Within DFT (PBE), B4NiY in I4/mmm, tetragonal is found to have a unit cell volume (48 atoms) of 482.9 Å³. ordered NaSi0.75Ge0.25 in Pmm2, orthorhombic was studied in r2SCAN meta-GGA, where its unit cell volume equals 191.0 Å³ and its number of atoms in the cell equals 8. Within r2SCAN+D4, B2 MgAu in Pm-3m is found to have a unit cell volume of 34.47 Å³, a number of formula units Z of 1 and a volume per atom of 17.23 Å³. H4Na2Pt in I4/mmm, tetragonal was studied in MACE-MPA-0 (machine-learned potential), where its unit cell volume equals 188.3 Å³ and its number of formula units Z equals 2. F4I2Os in C2/m, monoclinic was studied in r2SCAN meta-GGA, where its cell volume (14 atoms) equals 316.3 Å³. Within r2SCAN+U, CuFeHf2O6 in P2_1/c, monoclinic is found to have a volume of the conventional unit cell (40 atoms) of 504.8 Å³ and a volume per atom of 12.62 Å³. Si7Sn3 in I-4m2, tetragonal was studied in r2SCAN meta-GGA, where its unit cell volume equals 480.5 Å³ and its number of formula units Z equals 2. Within DFT-LDA, O2Sb2Te in I4/mmm, tetragonal is found to have a unit-cell volume of 178.6 Å³ and a number of atoms in the cell of 10. As4CdGeIn2 in I-42m, tetragonal was studied in r2SCAN meta-GGA, where its unit cell volume equals 430.1 Å³ and its number of atoms in the cell equals 16. Within DFT (PBEsol), CoCr6MnSn4 in I4mm, tetragonal (remark: doubtful) is found to have a unit cell volume (Z = 2) of 334.6 Å³. Within r2SCAN meta-GGA, PbZnO2 in Pbca is found to have a conventional cell volume of 976.6 Å³, a number of atoms in the cell of 64 and a volume per atom of 15.26 Å³. Cd4S2SeTe in I-4m2, tetragonal was studied in r2SCAN meta-GGA, where its unit cell volume equals 369.4 Å³, its number of atoms in the cell equals 16 and its volume per atom equals 23.08 Å³.